DFT results

Cs5SiAs3 (Pnma) by r2SCAN+rVV10 shifted to the HSE06 gap → index of refraction for a-polarized light (589 nm) 3.42, refractive index n_b at 589 nm 2.47, c-axis refractive index at 589 nm 3.55
sodium calcium europium fluoride (NaCa2EuF8) (I4/mmm) by r2SCAN shifted to the HSE06 gap → ordinary refractive index at 589 nm 1.43, c-axis refractive index at 589 nm 1.44
aluminum tin sulfide (Al2SnS4) (Cccm) by r2SCAN shifted to the HSE06 gap → index of refraction for a-polarized light (589 nm) 2.66, refractive index n_b at 589 nm 2.86, c-axis refractive index at 589 nm 2.78
MnSb4Se7 (C2/m) by r2SCAN+rVV10 shifted to the HSE06 gap → n (λ = 589 nm, E at 27° to c) 4.18, refractive index n_b at 589 nm 4.92, refractive index at 589 nm for light polarized at 42° to a 4.77
cadmium zinc oxide (CdZnO2) (Cmc2_1) by r2SCAN shifted to the HSE06 gap → index of refraction for a-polarized light (589 nm) 2.23, refractive index n_b at 589 nm 2.23, c-axis refractive index at 589 nm 2.38
Cu2ZnSiS4 (Pmn21) by r2SCAN shifted to the HSE06 gap → index of refraction for a-polarized light (589 nm) 2.57, refractive index n_b at 589 nm 2.63, c-axis refractive index at 589 nm 2.66
Ni3Cr10O18 (P-3) by r2SCAN+U shifted to the HSE06 gap → ordinary refractive index at 589 nm 2.29, c-axis refractive index at 589 nm 2.37
S4SeTl2 (C2/m) by r2SCAN+rVV10 shifted to the HSE06 gap → principal refractive index at 589 nm (axis close to the bc-plane normal) 3.26, refractive index n_b at 589 nm 4.81, n (λ = 589 nm, E at 7° to c) 5.30
cesium sodium zinc bromide (CsNaZnBr4) (P2_1/m) by r2SCAN+rVV10 shifted to the HSE06 gap → refractive index n_b at 589 nm 1.77, refractive index at 589 nm for light polarized at 9° to a 1.78, refractive index (589 nm, nearly ⊥ ab plane) 1.79
barium lead titanium oxide (BaPb2Ti2O7) (R32) by r2SCAN shifted to the HSE06 gap+SOC → ordinary refractive index at 589 nm 2.09, c-axis refractive index at 589 nm 1.96
SbPO2Cl6 (P21/c) by r2SCAN+rVV10 shifted to the HSE06 gap → n (λ = 589 nm, E at 41° to c) 1.74, refractive index at 589 nm for light polarized at 23° to a 1.79, refractive index n_b at 589 nm 1.81
calcium lead cadmium chloride (CaPbCdCl6) (P-31c) by r2SCAN shifted to the HSE06 gap+SOC → ordinary refractive index at 589 nm 1.94, c-axis refractive index at 589 nm 1.92
CoPdF6 (R-3) by r2SCAN+U shifted to the HSE06 gap → ordinary refractive index at 589 nm 2.57, c-axis refractive index at 589 nm 2.85
C6H5AgN2S (P212121) by r2SCAN+rVV10 shifted to the HSE06 gap → index of refraction for a-polarized light (589 nm) 1.70, refractive index n_b at 589 nm 2.10, c-axis refractive index at 589 nm 1.86
Rb2Co2O3 (Pnma) by r2SCAN+U shifted to the HSE06 gap → index of refraction for a-polarized light (589 nm) 1.81, refractive index n_b at 589 nm 1.89, c-axis refractive index at 589 nm 1.86
rubidium rhenium fluoride (Rb2ReF7) (C2/c) by r2SCAN shifted to the HSE06 gap → index of refraction for a-polarized light (589 nm) 1.52, refractive index n_b at 589 nm 1.56, refractive index at 589 nm normal to the ab plane 1.56
cesium protactinium selenide (Cs4PaSe4) (I-42m) by r2SCAN+rVV10 shifted to the HSE06 gap → ordinary refractive index at 589 nm 1.93, c-axis refractive index at 589 nm 1.94
LiCrP2O7 (C2) by r2SCAN+U shifted to the HSE06 gap → refractive index at 589 nm for light polarized at 18° to a 1.73, n (λ = 589 nm, E at 31° to c) 1.75, refractive index n_b at 589 nm 1.76
CaHgO7P2 (P-1) by r2SCAN shifted to the HSE06 gap → n (λ = 589 nm, E at 49° to c) 1.76, n (λ = 589 nm, E at 42° to c) 1.79, n(589 nm) at 8° from the b axis 1.80
strontium gallium sulfide (SrGa4S7) (Pmn2_1) by r2SCAN shifted to the HSE06 gap → index of refraction for a-polarized light (589 nm) 2.41, refractive index n_b at 589 nm 2.35, c-axis refractive index at 589 nm 2.33
H2Mg5O6 (P-3m1) by r2SCAN+rVV10 shifted to the HSE06 gap → ordinary refractive index at 589 nm 1.65, c-axis refractive index at 589 nm 1.67
B2H8Mn (I4_1/acd) by r2SCAN shifted to the HSE06 gap → ordinary refractive index at 589 nm 1.72, c-axis refractive index at 589 nm 1.75
GaH8LiN4 (P2_1) by r2SCAN+rVV10 shifted to the HSE06 gap → n (λ = 589 nm, E at 7° to c) 1.63, refractive index n_b at 589 nm 1.65, principal refractive index at 589 nm (axis close to the bc-plane normal) 1.66
Cs-Li-Ga-Bi compound Cs2LiGaBi2 (Ibam) by r2SCAN+rVV10 shifted to the HSE06 gap → index of refraction for a-polarized light (589 nm) 4.34, refractive index n_b at 589 nm 3.53, c-axis refractive index at 589 nm 4.21
C34H30N4S2 (P-1) by r2SCAN+rVV10 shifted to the HSE06 gap → refractive index at 589 nm for light polarized at 41° to a 1.61, n (λ = 589 nm, E at 42° to c) 2.38, principal refractive index at 589 nm approximately along b* 3.03
lithium barium aluminum oxide (LiBa2AlO4) (P2_1/m) by r2SCAN shifted to the HSE06 gap → refractive index n_b at 589 nm 1.82, n (λ = 589 nm, E at 47° to c) 1.84, refractive index at 589 nm for light polarized at 26° to a 1.86
Na3Nd2SmTe6 (C2/m) by r2SCAN+rVV10 shifted to the HSE06 gap → refractive index at 589 nm normal to the ab plane 2.82, refractive index n_b at 589 nm 3.15, index of refraction for a-polarized light (589 nm) 3.15
lithium strontium plutonium nitride (Li2Sr2PuN4) (C2/m) by r2SCAN shifted to the HSE06 gap → refractive index n_b at 589 nm 0.75, n (λ = 589 nm, E at 9° to c) 2.73, principal refractive index at 589 nm (axis close to the bc-plane normal) 3.06
lithium iron niobium oxide (Li4FeNbO6) (C2) by r2SCAN+U shifted to the HSE06 gap → refractive index at 589 nm normal to the ab plane 2.01, principal refractive index at 589 nm approximately along b* 2.12, refractive index at 589 nm for light polarized at 3° to a 2.14
barium iron oxide (Ba8Fe8O21) (P1) by r2SCAN+U shifted to the HSE06 gap → refractive index at 589 nm for light polarized at 39° to a 2.38, n (λ = 589 nm, E at 40° to c) 2.90, n(589 nm) at 14° from the b axis 3.33
strontium molybdenum fluoride (SrMoF5) (C2/c) by r2SCAN+U shifted to the HSE06 gap → c-axis refractive index at 589 nm 1.50, refractive index n_b at 589 nm 1.51, RI (589 nm, ⊥ bc plane) 1.53
CsLuMgSe3 (Cmcm) by r2SCAN+rVV10 shifted to the HSE06 gap → index of refraction for a-polarized light (589 nm) 2.35, refractive index n_b at 589 nm 2.24, c-axis refractive index at 589 nm 2.33